Computed values

At the DFT (r2SCAN) level, intermetallic MnNiRuAl [No. 216] shows an elastic stiffness C11 of 291 GPa, an elastic stiffness C12 of 143 GPa and an elastic stiffness C44 of 133 GPa.
According to DFT (r2SCAN), Ca4InAl [C2/c] has an elastic stiffness C11 of 65.6 GPa, an elastic stiffness C12 of 7.9 GPa, an elastic stiffness C13 of 12.4 GPa, an elastic stiffness C22 of 63.8 GPa, an elastic stiffness C23 of 15.7 GPa and an elastic stiffness C33 of 53.1 GPa.
At the DFT (r2SCAN) level, BaAl2Si2O8 [C2/c] shows an elastic stiffness C11 of 154 GPa, an elastic stiffness C12 of 43.9 GPa, an elastic stiffness C13 of 71.3 GPa, an elastic stiffness C22 of 189 GPa, an elastic stiffness C23 of 60.9 GPa and an elastic stiffness C33 of 125 GPa.
According to DFT (r2SCAN), Pd3AuAl2 [P21/m] has an elastic stiffness C11 of 222 GPa, an elastic stiffness C12 of 141 GPa, an elastic stiffness C13 of 122 GPa, an elastic stiffness C22 of 252 GPa, an elastic stiffness C23 of 137 GPa and an elastic stiffness C33 of 254 GPa.
According to r2SCAN+rVV10, C26H32Cd2N6O12 [P-1] has an elastic stiffness C24 of 7.2 GPa, an elastic stiffness C25 of -1.2 GPa, an elastic stiffness C26 of -14.5 GPa, an elastic stiffness C34 of 1.0 GPa, an elastic stiffness C35 of 2.5 GPa and an elastic stiffness C36 of -3.8 GPa.
At the DFT (r2SCAN) level, CFe2Ge2Y2 [No. 12] shows an elastic stiffness C44 of 92.1 GPa, an elastic stiffness C55 of 60.8 GPa, an elastic stiffness C66 of 62.1 GPa, an elastic stiffness C15 of 10.4 GPa, an elastic stiffness C25 of 8.1 GPa and an elastic stiffness C35 of -21.2 GPa.
According to r2SCAN+rVV10, KSSbSe [No. 2] has an elastic stiffness C24 of -1.3 GPa, an elastic stiffness C25 of -0.7 GPa, an elastic stiffness C26 of 2.7 GPa, an elastic stiffness C34 of -5.6 GPa, an elastic stiffness C35 of -1.2 GPa and an elastic stiffness C36 of 3.7 GPa.
According to r2SCAN+rVV10, BTe4Y5 [No. 79] has an elastic stiffness C11 of 126 GPa, an elastic stiffness C12 of 34.6 GPa, an elastic stiffness C13 of 25.9 GPa, an elastic stiffness C33 of 144 GPa, an elastic stiffness C44 of 29.7 GPa and an elastic stiffness C66 of 33.8 GPa.
According to DFT (r2SCAN), AsPSe2Y4 [No. 10] has an elastic stiffness C44 of 69.6 GPa, an elastic stiffness C55 of 68.6 GPa, an elastic stiffness C66 of 56.2 GPa, an elastic stiffness C15 of -21.2 GPa, an elastic stiffness C25 of 21.7 GPa and an elastic stiffness C35 of 0.2 GPa.
At the r2SCAN+U level, ZnCoTe3O8 [C2] shows an elastic stiffness C46 of 3.7 GPa.
According to DFT (r2SCAN), TlYbS2 [R-3m] has an elastic stiffness C11 of 91.1 GPa, an elastic stiffness C12 of 24.8 GPa, an elastic stiffness C13 of 31.3 GPa, an elastic stiffness C33 of 79.6 GPa, an elastic stiffness C44 of 25.8 GPa and an elastic stiffness C14 of 9.2 GPa.
At the DFT (r2SCAN) level, half-Heusler PdSbSc [No. 216] shows an elastic stiffness C11 of 161 GPa, an elastic stiffness C12 of 82.7 GPa and an elastic stiffness C44 of 60.2 GPa.